Simulation summary

rock-salt NaCl [Fm-3m] / GW (G₀W₀@LDA) / theoretical bandgap energy: 8.08 eV [lab value: band gap 8.97 eV]
tetragonal B$_2$NP [No. 115], biaxial ε$_∥$ = -1%, (001) plane / MS2 / theoretical bandgap energy: 1.64 eV
B2 CdEr / PBEsol / theoretical bandgap energy: 0.00 eV
monoclinic Lu$_2$MgO$_6$Ti [No. 14] / DD-r2SCANH with spin-orbit coupling / theoretical bandgap energy: 5.85 eV